DFT results

[PET-MAD-S 1.6 (machine-learned potential)] B4 Ga1 N4 Sb1 [Imm2, no. 44] (remark: doubtful: it relaxed to a cell whose proportions differ from the given one's by over 8%): unit cell volume = 180.3 Å³, number of formula units Z = 2, volume per atom = 9.015 Å³